Simulation summary

Formula & Symmetry & Case & Method & Calculated Eg [eV] \\
\hline
Ag4CuAl3 & P2/m & (110) surface, 12.3 Å film & HSEsol & 0.00 \\
Nb5Mo3C4 & Cm, monoclinic & - & WC & 0.00 \\
Mg5AuIn & P4/mmm, tetragonal & - & r²SCAN & 0.00 \\
YbAuIn2 & Cmcm, orthorhombic & - & r²SCAN & 0.00 \\